Simulation summary

According to GGA-PBEsol, Br2Ca6ClP3 [P31m] has a volume of the conventional unit cell (Z = 1) of 346.4 Å³ and a volume per atom of 28.86 Å³.
According to r2SCAN+rVV10, EuK2MgSb2 [Pmc2_1] has a volume of the unit cell (Z = 2) of 389.4 Å³.
According to GGA-PBEsol, Pd7AuIn4 [P-6m2] has a cell volume (12 atoms) of 199.0 Å³.
According to PET-OMat-S (machine-learned potential), C2NbTi3 [Pm] has a unit cell volume (6 atoms) of 81.23 Å³.